DFT results

ordered Ga0.5Al0.5N (Pna21, orthorhombic), element: N, site: N2
functional: BSE on r²SCAN
energy of the first N K-edge peak below the conduction band minimum (BSE): -1.2 eV
N K-edge linear dichroism: 1.55 Mb